In2Ga2NSb3 (P3m1); r2SCAN; lowest zone-center optical phonon frequency (negative if imaginary): 28.87 cm⁻¹
Mg5TiSn2 (C222), same cell size and shape as Mg5TiAl2; MACE-MPA-0 (machine-learned potential); lowest zone-center optical phonon frequency (negative if imaginary): 68.27 cm⁻¹
Ca3InAsO3 (P6_3/mmc); PBEsol; lowest zone-center optical phonon frequency (negative if imaginary): -229.4 cm⁻¹
In2Sc2AlN5 (R3m), same cell size and shape as Y2Sc2AlN5; PBEsol; lowest zone-center optical phonon frequency (negative if imaginary): 80.05 cm⁻¹
BaInGa3 (I-4m2); PBEsol; lowest zone-center optical phonon frequency (negative if imaginary): 51.24 cm⁻¹
PbZnTe2 (P-4m2), on the lattice of HgZnTe2; MACE-MPA-0 (machine-learned potential); lowest zone-center optical phonon frequency (negative if imaginary): -37.43 cm⁻¹
InBPSb (Pmm2); r2SCAN; lowest zone-center optical phonon frequency (negative if imaginary): 23.58 cm⁻¹
Ti2GaN (R-3m), at 10 GPa; r2SCAN; lowest zone-center optical phonon frequency (negative if imaginary): 148.4 cm⁻¹
CsMgZn3As3 (Pmm2); PBEsol; lowest zone-center optical phonon frequency (negative if imaginary): 33.33 cm⁻¹
TaSi3CGe3 (Pmm2); GFN1-xTB (tight binding); lowest zone-center optical phonon frequency (negative if imaginary): 32.18 cm⁻¹
LaSb2O4Cl (P4/mmm); PBEsol; lowest zone-center optical phonon frequency (negative if imaginary): 60.44 cm⁻¹; direction-averaged optical dielectric constant: 6.529; orientationally averaged refractive index in the long-wavelength limit: 2.555
NaFeS3 (R-3); PBEsol; lowest zone-center optical phonon frequency (negative if imaginary): 56.82 cm⁻¹
ScZr3N (Pm-3m); HSE06; lowest zone-center optical phonon frequency (negative if imaginary): 56.77 cm⁻¹
SbTe2 (C2/m); r2SCAN+D3(BJ); lowest zone-center optical phonon frequency (negative if imaginary): 16.66 cm⁻¹
Ru2Rh2Co (Immm); r2SCAN; lowest zone-center optical phonon frequency (negative if imaginary): 125.4 cm⁻¹
VW2Mo5 (I4/mmm); PBEsol; lowest zone-center optical phonon frequency (negative if imaginary): 142.5 cm⁻¹